formula	space group	system	theory	δ(Np) relative to NpAl₂ [mm/s]
NpI2Br2	P2/m	237Np Mössbauer spectrum	r2SCAN+rVV10	3